Simulation summary

Compound & Symmetry & Functional & Result \\
\hline
CoSnTa2O8 & C2/c & r2SCAN+U & unit-cell volume (Z = 4) 550.1 Å³ \\
AlGa2N5Y2 & #160 & r2SCAN & unit-cell volume (hexagonal axes, Z = 3) 413.7 Å³ \\
ordered Mg0.75Cd0.25Se & #215 & r2SCAN+rVV10 & unit-cell volume 212.8 Å³; number of atoms in the cell 8 \\
AuPd & #194 & PBEsol & unit-cell volume 74.33 Å³; number of atoms in the cell 4 \\
GaOsY & #62 & r2SCAN & unit-cell volume 228.0 Å³; number of formula units Z 4; volume per atom 19.00 Å³ \\
LiNa2Ni3O6 & #2 & PET-OMat-S (machine-learned potential) & unit-cell volume (Z = 1) 116.9 Å³; volume per atom 9.743 Å³ \\
FN3OSi3 & #6 & r2SCAN & unit-cell volume (16 atoms) 220.8 Å³; volume per atom 13.80 Å³ \\
Ag3CuF6 & #2 & r2SCAN+rVV10 & unit-cell volume (10 atoms) 129.9 Å³ \\
Se4Sn2Sr & #23 & r2SCAN+rVV10 & unit-cell volume (Z = 2) 411.7 Å³ \\
wurtzite GaAs & P63mc & r2SCAN+rVV10 & unit-cell volume 89.97 Å³; number of atoms in the cell 4; volume per atom 22.49 Å³ \\
ordered CoNiAs0.75P0.25 & #107 & r2SCAN+rVV10 & unit-cell volume 282.3 Å³; number of atoms in the cell 24; volume per atom 11.76 Å³ \\
K2Y2B2P4O16(OH)2 & P-1 & r2SCAN & unit-cell volume 384.0 Å³; number of formula units Z 1 \\